delafossite AgAlO2 in R-3m by PBE+U → unit cell volume (hexagonal axes, 12 atoms) 137.3 Å³
InGa2AlO6 in Cm by SevenNet-l3i5 (machine-learned potential) → unit-cell volume 231.4 Å³, number of atoms in the cell 20, volume per atom 11.57 Å³